DFT results

## Sc2Mg3Zr2 (space group Cmmm)
r²SCAN results
color coordinate L*: 86
CIELAB a*: 1
CIELAB b*: 0.00
CIELAB chroma C*: 1

## Pd8Al2Ge (space group Immm)
r²SCAN results
modulus of the germanium nuclear quadrupole coupling e²Qq/h: 11.2 MHz
highest nuclear quadrupole resonance frequency of germanium: 1.86 MHz

## MgPdF6 (space group R-3)
r²SCAN results
frequency of the strongest Raman-active phonon: 607 cm⁻¹
percentage contribution of the strongest mode to the total integrated Raman intensity: 43
absolute Raman efficiency of the dominant peak: 470 ×10⁻⁹ per cm per sr
sum of the scattering efficiencies of all Raman lines: 1100 ×10⁻⁹ per cm per sr
Tr(ε∞)/3: 2.80

## Ba2Pd6GaGe (space group C2/m)
r²SCAN results
R at λ = 450 nm: 55 %
R at λ = 550 nm: 51 %
R at λ = 633 nm: 49 %
R at λ = 650 nm: 49 %

## Rb2Al2Sb2O7 (space group P-3m1)
r2SCAN+rVV10 results
cell volume per atom: 17.7 Å3/atom

## Nb4W2CoCu (space group R-3m)
PBEsol+DMFT results
highest long-lived on-site d-electron moment in the paramagnetic (PM) phase: 0.750 μB
largest instantaneous d-shell magnetic moment: 1.740 μB
mass enhancement factor: 1.616

## LaRh2Ga (space group Pmmn)
r²SCAN results
absorption cross section per unit volume of a small sphere in water from 400 to 700 nm: 13 μm²/μm³
absorption cross section per unit volume of a small sphere in water from 700 to 1350 nm: 4.3 μm²/μm³

## LiLa3GeS7 (space group P63)
r²SCAN results
mean atoms-in-molecules (AIM) charge on Li: 0.89 e
mean atoms-in-molecules (AIM) charge on La: 1.96 e
mean atoms-in-molecules (AIM) charge on Ge: 1.44 e
mean atoms-in-molecules (AIM) charge on S: -1.17 e

## CaSnF6 (space group R-3)
r²SCAN results
bulk modulus B: 7 GPa

## RbCo2SbBr8 (space group R-3)
HSE06 results
computed Eg: 3.26 eV

## Pb3SnGe4Te8(20-1) surface (space group Cm)
r2SCAN+rVV10 results
surface energy σ: 0.36 J m-2

## Na2NiO2 (space group Cmc21)
r2SCAN+U results
optical permittivity ε_opt: 3.70
ε0 − ε∞: 3.62
refractive index n: 1.92
birefringence magnitude: 0.323
sub-bandgap reflectance: 0.100
electronic polarizability: 6.57 Å³ per formula unit